DFT results

Calculations on AgTa$_3$O$_8$ (Ibam) (600 K) with r²SCAN yield a cubic forces at classical thermal displacements percent of harmonic of 16, a four phonon percent of heat carrying phonons scattering of 18 and a tunnelling percent of conductivity of 48.

With r²SCAN, we obtain for Y2Ge2O7 (P43212) (at 600 K) a cubic forces at classical thermal displacements percent of harmonic of 21, a four phonon percent of heat carrying phonons scattering of 15 and a tunnelling percent of conductivity of 32.

With r²SCAN, we obtain for LaIrO$_3$ (Pnma) (600 K) a cubic forces at classical thermal displacements percent of harmonic of 25, a four phonon percent of heat carrying phonons scattering of 11 and a tunnelling percent of conductivity of 14.

Calculations on Sr3EuRhO6 (R-3c) (at 600 K) with r²SCAN yield a cubic forces at classical thermal displacements percent of harmonic of 21, a four phonon percent of heat carrying phonons scattering of 9 and a tunnelling percent of conductivity of 21.

Calculations on BaMg$_5$Si$_3$ (Cmcm) (300 K) with r²SCAN yield a cubic forces at classical thermal displacements percent of harmonic of 20, a four phonon percent of heat carrying phonons scattering of 10 and a tunnelling percent of conductivity of 21.

Calculations on Ba$_3$In$_2$P$_4$ (Pnnm) (300 K) with r2SCAN+rVV10 yield a cubic forces at classical thermal displacements percent of harmonic of 20, a four phonon percent of heat carrying phonons scattering of 5 and a tunnelling percent of conductivity of 4.

Calculations on Cs2LiNd(BO3)2 (Pbcm) (at 300 K) with r²SCAN yield a cubic forces at classical thermal displacements percent of harmonic of 16.

With r2SCAN+rVV10, we obtain for Cs$_2$PdCl$_4$ (P4/mmm) (300 K) a cubic forces at classical thermal displacements percent of harmonic of 24, a four phonon percent of heat carrying phonons scattering of 14 and a tunnelling percent of conductivity of 11.

With r²SCAN, we obtain for La$_2$MgO$_2$Se$_2$ (P$\bar{4}$m2) (300 K) a cubic forces at classical thermal displacements percent of harmonic of 16, a four phonon percent of heat carrying phonons scattering of 8 and a tunnelling percent of conductivity of 1.

With r²SCAN, we obtain for BaAs2O6 (C2/c) (at 300 K) a cubic forces at classical thermal displacements percent of harmonic of 13, a four phonon percent of heat carrying phonons scattering of 7 and a tunnelling percent of conductivity of 6.

Calculations on YWN$_3$ (Cmcm) (600 K) with r²SCAN yield a cubic forces at classical thermal displacements percent of harmonic of 18, a four phonon percent of heat carrying phonons scattering of 6 and a tunnelling percent of conductivity of 4.

With r2SCAN+rVV10, we obtain for ZnBeTe$_2$ (Pmn2$_1$) (600 K) a cubic forces at classical thermal displacements percent of harmonic of 26, a four phonon percent of heat carrying phonons scattering of 17 and a tunnelling percent of conductivity of 1.

With r²SCAN, we obtain for Ti3Ni4Sb4 (I-42m) (at 300 K) a cubic forces at classical thermal displacements percent of harmonic of 14, a four phonon percent of heat carrying phonons scattering of 2 and a tunnelling percent of conductivity of 1.

Calculations on double perovskite Ca$_2$MgTeO$_6$ (600 K) with r²SCAN yield a cubic forces at classical thermal displacements percent of harmonic of 20, a four phonon percent of heat carrying phonons scattering of 13 and a tunnelling percent of conductivity of 20.

With r²SCAN, we obtain for monoclinic Ga$_2$S$_3$ (600 K) a cubic forces at classical thermal displacements percent of harmonic of 24, a four phonon percent of heat carrying phonons scattering of 18 and a tunnelling percent of conductivity of 5.

Calculations on BaAu$_2$SiSe$_3$S (P1) (600 K) with r2SCAN+rVV10 yield a cubic forces at classical thermal displacements percent of harmonic of 28, a four phonon percent of heat carrying phonons scattering of 24 and a tunnelling percent of conductivity of 21.

Calculations on BaCu$_2$Si$_2$O$_7$ (Pnma) (600 K) with r²SCAN yield a cubic forces at classical thermal displacements percent of harmonic of 21, a four phonon percent of heat carrying phonons scattering of 17 and a tunnelling percent of conductivity of 32.

Calculations on Nb2RuPtSn2 (I-42d) (at 300 K) with r²SCAN yield a cubic forces at classical thermal displacements percent of harmonic of 13, a four phonon percent of heat carrying phonons scattering of 3 and a tunnelling percent of conductivity of 2.

With r2SCAN+U, we obtain for ZnMn$_2$O$_4$ (I4$_1$/amd) (600 K) a cubic forces at classical thermal displacements percent of harmonic of 22, a four phonon percent of heat carrying phonons scattering of 11 and a tunnelling percent of conductivity of 8.

With r²SCAN, we obtain for CaSnN₂ (R-3m, no. 166) (300 K) a cubic forces at classical thermal displacements percent of harmonic of 14, a four phonon percent of heat carrying phonons scattering of 4 and a tunnelling percent of conductivity of 1.

With r2SCAN+U, we obtain for CaFe$_2$(P$_2$O$_7$)$_2$ (P$\bar{1}$) (300 K) a cubic forces at classical thermal displacements percent of harmonic of 13, a four phonon percent of heat carrying phonons scattering of 16 and a tunnelling percent of conductivity of 19.

With r2SCAN+rVV10, we obtain for Cd$_2$SnSiAs$_4$ (I$\bar{4}$2m) (600 K) a cubic forces at classical thermal displacements percent of harmonic of 26, a four phonon percent of heat carrying phonons scattering of 27 and a tunnelling percent of conductivity of 5.

Calculations on ZnGa$_2$Te$_4$ (I$\bar{4}$2m) (600 K) with r2SCAN+rVV10 yield a cubic forces at classical thermal displacements percent of harmonic of 27, a four phonon percent of heat carrying phonons scattering of 15 and a tunnelling percent of conductivity of 3.

With r²SCAN, we obtain for MgZrNi$_2$Sb$_2$ (I$\bar{4}$2d) (300 K) a cubic forces at classical thermal displacements percent of harmonic of 14, a four phonon percent of heat carrying phonons scattering of 3 and a tunnelling percent of conductivity of 3.